First-principles data

Within WC, Ba2PdH4 in I4/mmm is found to have a unit cell volume of 237.7 Å³, a number of atoms in the cell of 14 and a volume per atom of 16.98 Å³.
pyrite iron disulfide in Pa-3 was studied in MS2, where its unit cell volume equals 160.0 Å³, its number of atoms in the cell equals 12 and its volume per atom equals 13.33 Å³.
B2S2Te9 in C2 was studied in rVV10, where its unit cell volume (Z = 2) equals 783.9 Å³.
NbWSSe₃ in Pmn2₁ was studied in rVV10, where its unit cell volume (12 atoms) equals 257.3 Å³.
Ti₄VC₅ in R-3m was studied in r²SCAN, where its unit cell volume (hexagonal axes, 30 atoms) equals 295.8 Å³.
Within SG4, HfTaSi in Fmmm is found to have a unit cell volume (Z = 8) of 418.5 Å³.
Within r2SCAN+rVV10, In₅As₃S₃ in Pmm2 is found to have a unit cell volume of 307.8 Å³ and a number of atoms in the cell of 11.
Ca₂ScP₂F in P-3m1 was studied in r²SCAN, where its unit cell volume equals 120.1 Å³ and its number of atoms in the cell equals 6.
Within r²SCAN, NaLi₅B₂N₄ in Cmmm is found to have a unit cell volume of 239.0 Å³ and a number of formula units Z of 2.
Fe₅Ga₃ in I4/mmm was studied in r²SCAN, where its unit cell volume equals 203.0 Å³, its number of formula units Z equals 2 and its volume per atom equals 12.69 Å³.
Within r²SCAN, In7Ge3 in C2/m is found to have a unit cell volume of 3151 Å³ and a number of atoms in the cell of 120.
Cs2PdTe2 in C2/m was studied in r2SCAN+rVV10, where its unit cell volume (Z = 2) equals 373.4 Å³.